Simulation summary

ordered W0.5Mo0.5GeSi in P4/mmm, No. 123 by PBE → cell volume (6 atoms) 87.05 Å³
β-germanium monotelluride by PBE → cell volume 218.6 Å³, number of atoms in the cell 8
CeCu2Si2 in I4/mmm, No. 139 by MACE-MPA-0 (machine-learned potential) → cell volume (Z = 2) 165.1 Å³, volume per atom 16.51 Å³
α-quartz silicon dioxide in P3121, No. 152 by PBEsol → cell volume 116.1 Å³, number of atoms in the cell 9
Zr3Ti3In2C2 in P-4m2 by MACE-MPA-0 (machine-learned potential) → cell volume 172.3 Å³, number of formula units Z 1
Sc5Hf3Hg3B12Bi in P3m1, No. 156 by r2SCAN → cell volume 321.8 Å³, number of atoms in the cell 24
BaSr5 in P-62m, No. 189 by r2SCAN → cell volume 347.5 Å³, number of atoms in the cell 6
CaAlAsO in P63mc, No. 186 by HSE06 → cell volume 149.1 Å³, number of atoms in the cell 8, volume per atom 18.64 Å³
Sc2C in P-3m1 by HSE06+D3 → cell volume 51.48 Å³, number of atoms in the cell 3
Ti4Mo2CoNi in I4/mmm, No. 139 by PBEsol → cell volume (16 atoms) 225.8 Å³
HfV2SiC4 in P3m1, No. 156 by r2SCAN → cell volume 97.48 Å³, number of atoms in the cell 8, volume per atom 12.19 Å³
Fe3Sn in P63/mmc, No. 194 by MACE-MPA-0 (machine-learned potential) → cell volume (Z = 2) 113.4 Å³, volume per atom 14.18 Å³